Computed values

Formula, Symmetry, Theory, Result
Pt2NiAl3, P-4m2, r2SCAN meta-GGA, conventional cell volume (Z = 1) 98.71 Å³
Al₂In₂N₃As, "Pmm2, no. 25", DFT (PBEsol), conventional cell volume 122.2 Å³; number of atoms in the cell 8